According to DFT (r2SCAN), Pt3In2Sn2 (C2/m) has a plasma energy ħω_p of 5.26 eV, an rms electron group velocity at EF of 8.15 ×10⁵ m/s, a bulk resistivity × electron mean free path of 15.1 ×10⁻¹⁶ Ω m², a lowest free-carrier plasma energy of 4.07 eV, a Drude plasma energy (maximum over directions) of 6.22 eV and a ρλ product along the best axis of 11.3 ×10⁻¹⁶ Ω m².
At the r2SCAN + SOC level, monoclinic Bi4La2O9 (C2, monoclinic) shows an intrinsic Seebeck coefficient at 900 K with DOS scattering of -383 uV/K.
At the DFT (r2SCAN) level, tetragonal GaAg3Ba2Ge4 (P-4m2, tetragonal) shows an unscreened Drude plasma energy of 4.20 eV, a smallest eigenvalue of the unscreened plasma frequency tensor of 2.43 eV, an energy of the lowest plasmon mode of 11.98 eV, a fraction of incident sunlight absorbed by an opaque specimen of 42 %, a visible light transmission (VLT) through a 10 nm film of 32 % and a hyperbolic window width of 0.00 eV.
According to r2SCAN+rVV10 with HSE06 band edges, neodymium substituting for tin in alpha-tin monoxide (remark: further charges may be stable; 4f levels left out) has a trap level Et − Ev (+/0) of 0.26 eV and a trap depth Ec − Et (+/0) of 0.01 eV.
At the DFT (r2SCAN) level, orthorhombic MgSi (Pnma, orthorhombic) shows a length of lattice vector a of 8.032 Å, a length of lattice vector b of 3.602 Å, a unit-cell parameter c of 5.196 Å, a mass per unit volume of 2.315 g/cm^3 and a nearest-neighbor distance averaged over all atoms of 2.538 Å.
At the DFT (r2SCAN) level, orthorhombic TiY4Si2O9F6 (Cmcm, orthorhombic) shows a convex hull distance ΔE_hull of 0.0 meV per atom, a cohesive energy Ec of 6.64 eV atom⁻¹ and a mass per unit volume of 4.29 g/cm^3.
According to hybrid DFT (HSE06), orthorhombic PbTiO3 (lead titanate) (Imma, orthorhombic) (same cell size and shape as PbHfO3) has a nearest-neighbor distance averaged over all atoms of 2.116 Å and a mean distance d_avg of the 6 nearest atoms from the Ti site of 2.066 Å.
According to DFT (r2SCAN), hexagonal CuCdLa2Si2 (P-6m2, hexagonal) (remark: doubtful) has an e-ph resistivity at 300 K (I ∥ ab) of 150.5 μΩ-cm, a c-axis ρe-ph at 300 K of 553.7 μΩ-cm, an electron-phonon coupling strength λ of 1.041 and an electron mean free path at 300 K of 1.212 nm.